## tetragonal AgMg₂GaS₄ (I4̄2m)
AMSET without the carriers' screening of phonons (r2SCAN's bands fitted to HSE06's, with spin-orbit coupling) results
μ_h (AMSET, 600 K): 1 cm² V⁻¹ s⁻¹
peak thermoelectric power factor (PF) for holes calculated with AMSET at 600 K: 5.2 μW/(cm K²)
thermoelectric power from AMSET for 10¹⁹ holes/cm³ at 600 K: 608 μV K⁻¹
peak p-type ZT at 600 K with an assumed lattice thermal conductivity: 0.28
μ_h (AMSET, 600 K, second-best axis): 1 cm² V⁻¹ s⁻¹
polar optical phonon scattering rate of holes in the pure crystal at 600 K: 448.8 per ps

## orthorhombic Y₇Zn₃ (Amm2)
r²SCAN results
ΔH_f: -0.1 eV per atom